We ran DFT (r2SCAN) on orthorhombic Pd3As2 [No. 72] and found that its 450 nm reflectance is 56 %, its 550 nm reflectance is 60 %, its 633 nm reflectance is 60 % and its 650 nm reflectance is 60 %.
When amorphous Ta0.35Ti0.07Te0.58O2.17 is calculated with r2SCAN+rVV10 (remark: a learned potential made the glass; this method failed its lab check; its conductivities tend to be low), the vibrational thermal conductivity at 600 K in the Allen–Feldman model is 0.642 W/mK.
When ZrRu3C [Pm-3m] is calculated with hybrid DFT (HSE06), the lowest Γ-point phonon frequency excluding acoustic modes (imaginary reported as negative) is 166.9 cm^-1.
We ran DFT (r2SCAN) on monoclinic Pb2(PO4)I [No. 14] and found that its max. polar LO freq. is 1088 cm^-1.
We ran DFT (r2SCAN) on AgSc2S4 [Fd-3m] and found that its electric field gradient Vzz at Ag is 0.00 ×10²¹ V/m², its electric field gradient Vzz at Sc is -0.58 ×10²¹ V/m², its asymmetry parameter η of the Sc EFG tensor is 0.00, its Sc quadrupolar coupling constant CQ (absolute value) is 3.09 MHz, its highest zero-field quadrupole resonance frequency of the Sc nuclei is 0.662 MHz and its electric field gradient Vzz at S is 4.78 ×10²¹ V/m².
We ran DFT (PBEsol) on MgCdZnHgS4 [I-4] and found that its computed band gap is 1.3 eV.
When tetragonal BeZnSn2As4 [No. 82] is calculated with DFT (r2SCAN), the highest linear electro-optical (Pockels) coefficient is 1.96 pm/V, the (n³r)_max is 85.5 pm/V and the maximum electro-optic figure of merit n³r/ε (ε along the field) is 5.94 pm/V.
When tetragonal Sr4AlTi2NbO12 (001) [No. 139] is calculated with r2SCAN+rVV10 (remark: from the mean of two faces 2.4 eV apart), the depth of the valence band maximum below the vacuum level in semilocal DFT is 5.33 eV and the surface electron affinity at the semilocal level is 2.98 eV.
When triclinic C11H17NO3 [No. 1] (under 4 GPa) is calculated with HSE06+D3(BJ) (remark: doubtful: the cell isn't fully relaxed), the computed minimum direct band gap is 5.802 eV.
Measurements on Ba3GeO5 (tetragonal) find a refractive index of 1.9 (at 589 nm, least principal value) and a refractive index of 1.91 (at 589 nm, greatest principal value). We ran DFT (r2SCAN) on rhombohedral Ba3GeO5 [No. 160] and found that its ordinary index of refraction no (E ⊥ c) is 1.845 and its refractive index for light polarized along the c axis is 1.839.
When TlMn2Br6 [P-31m] is calculated with r2SCAN+U+rVV10, the ⟨q_Bader⟩(Tl) is 0.91 e, the ⟨q_Bader⟩(Mn) is 1.36 e and the ⟨q_Bader⟩(Br) is -0.61 e.
We ran hybrid DFT (HSE06) on orthorhombic lithium metagallate [No. 33] and found that its bulk elastic modulus is 94 GPa.
We ran BEEF-vdW on orthorhombic Ti6Nb3NiPd2 [No. 65] (under +2.25% shear between [100] and [001]) and found that its D(E) averaged from about 0.4 eV below to about 0.4 eV above EF is 1.095 states/eV per atom, its total energy per atom referenced to zero strain is 1.561 meV/atom and its τ_shear is 1.381 GPa.
Experimentally, GeO2 (tetragonal, P42/mnm) has a cohesive energy of 4.9919 eV per atom (0 K) and a density of 6.28 g/cm³ (single crystal). When alpha-PbO2-type germanium(IV) oxide is calculated with DFT (r2SCAN), the distance to the convex hull is 36 meV/atom, the cohesion energy is 4.97 eV per atom and the ρ is 6.35 g cm⁻³.
When MgRh2Zn2 [C2/m] is calculated with DFT (r2SCAN), the Fermi-level density of states is 0.46 per eV per atom.
We ran DFT (r2SCAN) on trigonal Ni6GaAl2 [No. 164] and found that its hyperbolic bandwidth is 0.00 eV and its average interband ε₂ between 800 and 2500 nm is 31.
We ran DFT (PBEsol) on hexagonal FeGa2Si [No. 194] (biaxial ε∥ = -1.2%, (0001) plane) (remark: without LO-TO splitting) and found that its highest optical phonon frequency at Γ is 401 cm^-1.
We ran DFT (PBEsol) on orthorhombic Ca2PdO4 [No. 65] and found that its arithmetic mean of the Voigt and Reuss shear moduli is 55.25 GPa, its E_VRH is 140.8 GPa, its isotropic Poisson ratio (VRH) is 0.274, its isotropic aggregate VP is 6.486 km s⁻¹ and its transverse sound velocity vt of the polycrystalline aggregate is 3.617 km s⁻¹.
When As incorporated on the O sublattice (4-fold site) in orthorhombic calcium titanium trioxide [No. 74] (substituted fraction x = 1/24) is calculated with DFT (PBEsol), the computed HOMO-LUMO gap is 0.418 eV.
When rhombohedral Rb3La3ZrSe8 [No. 166] is calculated with r2SCAN+rVV10 shifted to the HSE06 gap, the n∞ is 2.30, the electronic contribution to the dielectric constant is 5.30, the refractive index at 589 nm is 2.52, the static electronic birefringence is 0.184, the birefringence at a wavelength of 589 nm is 0.277 and the absorption threshold for vertical transitions at α = 1 μm⁻¹ is 2.73 eV.
We ran DFT (r2SCAN) on tetragonal Ba3O(O2)2 [No. 107] and found that its ρ is 5.58 g cm⁻³, its signed distance to the hull of all other phases (positive above) is 20 meV/atom and its cohesion energy is 4.77 eV per atom.
When a random alloy of Cu2ZnSn0.25Ge0.75S4 [No. 82] is calculated with hybrid DFT (HSE06), the band gap to the lowest conduction band at (0.5, 0.5, 0) on the Brillouin zone boundary is 1.95 eV.
When Sr2Y4Sb3N2 [I4/mmm] is calculated with r2SCAN+rVV10, the N 2p electron count per atom (filled states) is 4.3 and the occupied N 2p band centre relative to EF is -2.98 eV.
Experimentally, MgAl2O4 (Fd-3m) has a static permittivity of 8.2 (spinel, ceramic, at 1 kHz). We ran DFT (r2SCAN) on normal spinel magnesium aluminium oxide and found that its average total dielectric constant (electronic + ionic) is 7.8, its mean polar optical phonon energy is 101 meV and its mean phonon frequency is 59 meV.